First-principles data

Formula & Case & Functional & Remark & Binding energy of one added Cl atom [eV] \\
\hline
orthorhombic iridium monosilicide & interstitial Cl atom & DFT (r2SCAN) & with the framework broken & -3.74 \\